Calculated properties

Mn4 Rh1 S8 (C2/m, no. 12) (temperature: 300 K) was studied in r²SCAN, where its grain-interior phonon thermal conductivity parallel to a at 100 nm grain size equals 3.5 W/(m·K), its lattice thermal conductivity κ<sub>L</sub> of an individual 100 nm crystallite along the b axis equals 4.4 W/(m·K) and its single-grain lattice thermal conductivity κ<sub>l</sub> (c axis, 100 nm grain) equals 3.5 W/(m·K).

Within r2SCAN+rVV10, Tl4ThTe4 (C2/m) (at 300 K) is found to have a grain-interior phonon thermal conductivity parallel to a at 100 nm grain size of 0.30 W/(m·K), a lattice thermal conductivity κ<sub>L</sub> of an individual 100 nm crystallite along the b axis of 0.47 W/(m·K) and a single-grain lattice thermal conductivity κ<sub>l</sub> (c axis, 100 nm grain) of 0.31 W/(m·K).

Within r2SCAN+rVV10, Ba6 S3 Se2 Te1 (C2/m, no. 12) (temperature: 300 K) is found to have a grain-interior phonon thermal conductivity parallel to a at 100 nm grain size of 2.0 W/(m·K), a lattice thermal conductivity κ<sub>L</sub> of an individual 100 nm crystallite along the b axis of 2.3 W/(m·K) and a single-grain lattice thermal conductivity κ<sub>l</sub> (c axis, 100 nm grain) of 2.1 W/(m·K).

Within r²SCAN, Hf2 Pt4 Sb4 Zr1 (I-42m, no. 121) (temperature: 600 K) is found to have a grain-interior phonon thermal conductivity parallel to a at 100 nm grain size of 2.6 W/(m·K), a lattice thermal conductivity κ<sub>L</sub> of an individual 100 nm crystallite along the b axis of 2.6 W/(m·K) and a single-grain lattice thermal conductivity κ<sub>l</sub> (c axis, 100 nm grain) of 2.2 W/(m·K).

Cu1 In1 S1 Te1 (Cc, no. 9) (temperature: 300 K) was studied in r2SCAN+rVV10, where its grain-interior phonon thermal conductivity parallel to a at 100 nm grain size equals 2.7 W/(m·K), its lattice thermal conductivity κ<sub>L</sub> of an individual 100 nm crystallite along the b axis equals 2.6 W/(m·K) and its single-grain lattice thermal conductivity κ<sub>l</sub> (c axis, 100 nm grain) equals 2.7 W/(m·K).

Within r²SCAN, Nb1 O8 Sb3 (Pc, no. 7) (temperature: 600 K) is found to have a grain-interior phonon thermal conductivity parallel to a at 100 nm grain size of 1.4 W/(m·K), a lattice thermal conductivity κ<sub>L</sub> of an individual 100 nm crystallite along the b axis of 1.9 W/(m·K) and a single-grain lattice thermal conductivity κ<sub>l</sub> (c axis, 100 nm grain) of 1.7 W/(m·K).

Ag2 Al1 O4 Sc1 (P-3m1, no. 164) (temperature: 600 K) was studied in r²SCAN, where its grain-interior phonon thermal conductivity parallel to a at 100 nm grain size equals 7.2 W/(m·K), its lattice thermal conductivity κ<sub>L</sub> of an individual 100 nm crystallite along the b axis equals 7.2 W/(m·K) and its single-grain lattice thermal conductivity κ<sub>l</sub> (c axis, 100 nm grain) equals 6.2 W/(m·K).

Within r²SCAN, Al2 Cu1 O4 (I4<sub>1</sub>/amd, no. 141) (temperature: 600 K) is found to have a grain-interior phonon thermal conductivity parallel to a at 100 nm grain size of 3.2 W/(m·K), a lattice thermal conductivity κ<sub>L</sub> of an individual 100 nm crystallite along the b axis of 3.2 W/(m·K) and a single-grain lattice thermal conductivity κ<sub>l</sub> (c axis, 100 nm grain) of 3.1 W/(m·K).

Within r²SCAN, Ca2GaSbO6 (P21/c) (at 300 K) is found to have a grain-interior phonon thermal conductivity parallel to a at 100 nm grain size of 4.8 W/(m·K), a lattice thermal conductivity κ<sub>L</sub> of an individual 100 nm crystallite along the b axis of 4.5 W/(m·K) and a single-grain lattice thermal conductivity κ<sub>l</sub> (c axis, 100 nm grain) of 5.1 W/(m·K).

N1 O2 Sr1 Ta1 (Cc, no. 9) (temperature: 300 K) was studied in r²SCAN, where its grain-interior phonon thermal conductivity parallel to a at 100 nm grain size equals 4.2 W/(m·K), its lattice thermal conductivity κ<sub>L</sub> of an individual 100 nm crystallite along the b axis equals 3.4 W/(m·K) and its single-grain lattice thermal conductivity κ<sub>l</sub> (c axis, 100 nm grain) equals 4.0 W/(m·K).

Be1 F4 Li2 (R-3, no. 148) (temperature: 300 K) was studied in r²SCAN, where its grain-interior phonon thermal conductivity parallel to a at 100 nm grain size equals 2.5 W/(m·K), its lattice thermal conductivity κ<sub>L</sub> of an individual 100 nm crystallite along the b axis equals 2.5 W/(m·K) and its single-grain lattice thermal conductivity κ<sub>l</sub> (c axis, 100 nm grain) equals 3.4 W/(m·K).

Cs1 Cu1 Se4 Sm2 (Cmcm, no. 63) (temperature: 300 K) was studied in r2SCAN+rVV10, where its grain-interior phonon thermal conductivity parallel to a at 100 nm grain size equals 2.3 W/(m·K), its lattice thermal conductivity κ<sub>L</sub> of an individual 100 nm crystallite along the b axis equals 1.1 W/(m·K) and its single-grain lattice thermal conductivity κ<sub>l</sub> (c axis, 100 nm grain) equals 1.2 W/(m·K).